First-principles data

Compound	Space group	Case	Theory	Remark	Result
tetragonal In$_2$BP$_3$	I$\bar{4}$m2	(001) biaxial strain, ε = -2.4%	PET-OMAD-S (machine-learned potential)	-	elastic strain energy 9.625 meV/atom; direction-averaged in-plane stress σ$_{ip}$ (positive for tension) -3.292 GPa
tetragonal Al$_2$Cu$_4$NbTi	P4/mmm	(001) biaxial strain, ε = -1%	PET-OMat-S (machine-learned potential)	-	elastic strain energy 0.988 meV/atom; direction-averaged in-plane stress σ$_{ip}$ (positive for tension) -1.103 GPa
cubic Co$_7$W	Fm$\bar{3}$m	(001) biaxial strain, ε = +1%	EAM (force field)	-	elastic strain energy 0.352 meV/atom; direction-averaged in-plane stress σ$_{ip}$ (positive for tension) 0.415 GPa
trigonal In$_2$Ca$_2$S$_5$	P$\bar{3}$m1	ε$_{biax}$ = +1.6% in the (0001) plane, all other strains zero	rVV10	-	elastic strain energy 4.343 meV/atom; direction-averaged in-plane stress σ$_{ip}$ (positive for tension) 1.639 GPa
Ga3AlN3P	R3m	+1% biaxial strain in the (0001) plane	MACE-MPA-0 (machine-learned potential)	-	elastic strain energy 1.980 meV/atom; direction-averaged in-plane stress σ$_{ip}$ (positive for tension) 2.322 GPa
K2S2O5	P21/m	-1.5% biaxial strain in the (001) plane	PET-MAD-S 1.6+D3(BJ) (machine-learned potential)	-	elastic strain energy 1.632 meV/atom; direction-averaged in-plane stress σ$_{ip}$ (positive for tension) -1.036 GPa
chalcopyrite AlAgSe$_2$	I$\bar{4}$2d	-2% [100] uniaxial strain	r²SCAN	-	elastic strain energy 1.089 meV/atom; uniaxial stress (+ tensile, − compressive) -0.693 GPa
orthorhombic Al$_3$InP$_3$Sb	Pmm2	(001) biaxial strain, ε = +1.5%	DFT-LDA	-	elastic strain energy 3.380 meV/atom; direction-averaged in-plane stress σ$_{ip}$ (positive for tension) 1.535 GPa
Ni3Ag3Sn2	P4mm	-3.6% biaxial strain in the (001) plane	PET-OMat-S (machine-learned potential)	doubtful: it relaxed to a cell whose proportions differ from the given one's by over 8%	elastic strain energy 11.24 meV/atom; direction-averaged in-plane stress σ$_{ip}$ (positive for tension) -3.751 GPa
CdZn4S2Se3	Imm2	-3% biaxial strain in the (100) plane	Stillinger-Weber (force field)	-	elastic strain energy 16.20 meV/atom; direction-averaged in-plane stress σ$_{ip}$ (positive for tension) -3.950 GPa
SnSi3	Pmmn	-1.5% biaxial strain in the (010) plane	OFR2	-	elastic strain energy 6.028 meV/atom; direction-averaged in-plane stress σ$_{ip}$ (positive for tension) -2.591 GPa
orthorhombic MgSn$_3$O$_4$	Amm2	[010], [100] shear strain component = +3%	rVV10	-	elastic strain energy 4.056 meV/atom; shear stress component 2.345 GPa
tetragonal Al$_2$Ir$_2$FeMnNb$_2$	P$\bar{4}$m2	(001) biaxial strain, ε = +1.5%	MACE-MPA-0 (machine-learned potential)	-	elastic strain energy 3.282 meV/atom; direction-averaged in-plane stress σ$_{ip}$ (positive for tension) 2.479 GPa